Computed values

Crystal	Space group	Functional	D_calc [g/cm3]	Mean nearest-neighbour (NN) spacing [Å]	a-axis lattice constant [Å]	c-axis length [Å]	Mean distance d_avg of the 7 nearest atoms from the Lu site [Å]
Lu6NbO12	R-3	DFT (r2SCAN)	9.168	2.092	9.596	9.094	2.280